Calculated properties

Calculations on a substitutional aluminum impurity at the germanium site (Al_Ge) in ordered HgGe0.5Si0.5As2 (space group I-4, tetragonal) with HSE yield a (0/-1) defect level above the top of the valence band of 0.04 eV and a (0/-1) defect level below the bottom of the conduction band of 0.05 eV. Calculations on AgScSe2 (space group P212121) with r²SCAN yield an elastic modulus c11 of 87.6 GPa, an elastic modulus c12 of 43.0 GPa, an elastic modulus c13 of 49.4 GPa, an elastic modulus c22 of 92.2 GPa, an elastic modulus c23 of 57.6 GPa and an elastic modulus c33 of 105 GPa.